Calculated properties

1. Fm-3m RbCl(110)/C2/c Y2SiO5(20-1) interface, lattice match 2: r2SCAN+rVV10 with HSE06 band edges valence offset (film less substrate) 0.0306 eV, conduction offset (film less substrate) -0.238 eV
2. Fm-3m Mg2Sn(110)/Aea2 Si2CN4(100) interface, lattice match 2: r2SCAN+rVV10 with HSE06 band edges valence offset (film less substrate) 2.99 eV, conduction offset (film less substrate) -2.73 eV
3. P-3m1 HfSe2(0001)/R-3m RbLaO2(0001) interface: r2SCAN+rVV10 with HSE06 band edges valence offset (film less substrate) -0.00992 eV, conduction offset (film less substrate) -3.76 eV
4. Ibam SiSe2(110)/Cmcm AgCuS(010) interface: r2SCAN+rVV10 with HSE06 band edges valence offset (film less substrate) -1.01 eV, conduction offset (film less substrate) 0.51 eV